Calculated properties

Within r2SCAN+rVV10, Pb5SnBr12 (space group C2/m, no. 12) (remark: has imaginary modes; without LO-TO splitting) is found to have a highest phonon wavenumber at q = 0 (without LO–TO splitting) of 151 cm⁻¹. Ag5Sn (space group R32, no. 155) was studied in r2SCAN (remark: without LO-TO splitting), where its highest phonon wavenumber at q = 0 (without LO–TO splitting) equals 156 cm⁻¹.